mBEEF run on Sc3Au2Rh [P4/mmm] finished: cell volume V (6 atoms) = 110.4 Å³
PBEsol run on Co3Al4 [I4/mmm] finished: cell volume V = 172.6 Å³, number of atoms in the cell = 14
r2SCAN run on AlHf5N8 [F-43m] finished: cell volume V = 713.4 Å³, number of formula units Z = 4
PBE run on Ba3TaRu2O9 [P4/mmm] (remark: not the ground state) finished: cell volume V = 203.3 Å³, number of formula units Z = 1